Calculated properties

CsTiSe<sub>2</sub> (C2/c, #15); HSE06; cell volume (16 atoms): 583.7 Å³; volume per atom: 36.48 Å³
TlTcCl<sub>4</sub> (C2/m, #12); r²SCAN; cell volume: 603.1 Å³; number of formula units Z: 4
Al<sub>4</sub>NPAs<sub>2</sub> (I-42m, #121); HSE06; cell volume: 292.9 Å³; number of atoms in the cell: 16; volume per atom: 18.31 Å³
Na<sub>2</sub>LiRhH<sub>4</sub> (I4/mmm, #139); PBE0; cell volume (Z = 2): 173.8 Å³; volume per atom: 10.86 Å³
Hg<sub>2</sub>AsF (P-6m2, #187); PBE; cell volume (Z = 1): 98.52 Å³; volume per atom: 24.63 Å³
Cu2BrCl (I-42d); r²SCAN+rVV10; cell volume: 327.2 Å³; number of atoms in the cell: 16; volume per atom: 20.45 Å³
PbY2I2 (R-3m); r²SCAN+rVV10; cell volume (hexagonal axes, 15 atoms): 530.9 Å³
LiAgF<sub>4</sub> (P2<sub>1</sub>/c, #14); PBEsol; cell volume (24 atoms): 321.6 Å³